DFT results

AgPbICl2 (P21/m) by HSE06 => calculated Eg (direct) 2.89 eV, calculated band-gap energy (incl. SOC) 2.38 eV, calculated minimum vertical band gap in the presence of SOC 2.45 eV
ZnLiF4 (P2_1/c) by HSE06 => calculated Eg (direct) 1.82 eV
InCd2AgS4 (Cm) by HSE06 => calculated Eg (direct) 1.26 eV, calculated band-gap energy (incl. SOC) 1.25 eV
TlAg2HgF8 (F222) by HSE06 => calculated Eg (direct) 1.60 eV, calculated band-gap energy (incl. SOC) 1.48 eV
Li2Se (lithium selenide) (I4_1md) by HSE06 => calculated Eg (direct) 2.65 eV, calculated band-gap energy (incl. SOC) 2.56 eV
CaTeF6 (Fm-3m) by HSE06 => calculated Eg (direct) 5.75 eV, calculated band-gap energy (incl. SOC) 5.41 eV, calculated minimum vertical band gap in the presence of SOC 5.41 eV
C15H12BrNO (P21) by HSE06 => calculated Eg (direct) 2.62 eV, calculated band-gap energy (incl. SOC) 2.62 eV
VAgRb2S4 (Fddd) by HSE06+D3 => calculated Eg (direct) 2.53 eV
CaLaCuTeSe2 (Cmcm) by HSE06 => calculated Eg (direct) 1.60 eV, calculated band-gap energy (incl. SOC) 1.52 eV, calculated minimum vertical band gap in the presence of SOC 1.52 eV
ZrSrN2 (R-3m) by HSE06 => calculated Eg (direct) 1.73 eV, calculated band-gap energy (incl. SOC) 1.15 eV
MgSr2TeO6 (C2/m) by GW (G0W0 from r2SCAN) => calculated Eg (direct) 5.60 eV, spectral weight of the quasiparticle peak at the VBM 0.79, Z_CBM 0.84, calculated band-gap energy (incl. SOC) 5.61 eV, calculated minimum vertical band gap in the presence of SOC 5.61 eV
CuAt (F-43m) by HSE06+D3 => calculated Eg (direct) 1.36 eV, calculated band-gap energy (incl. SOC) 0.58 eV, density ρ 7.75 g/cc, decomposition energy (negative if stable) 39 meV per atom